DFT results

Crystal & Space group & Functional & Real part of the dielectric function at 633 nm & Imaginary part of the dielectric constant at a wavelength of 633 nm \\
\hline
Ca$_{3}$Pd$_{12}$Bi & P4/mmm, tetragonal & r2SCAN meta-GGA & -1.8 & 23 \\
SrPdAl9 & P63/mmc & r2SCAN meta-GGA & -14 & 36 \\
HfZrPtCu & Amm2 & r2SCAN meta-GGA & -4.4 & 19 \\
NiRh$_{2}$ZnC & P4/mmm, tetragonal & r2SCAN meta-GGA & -4.3 & 25 \\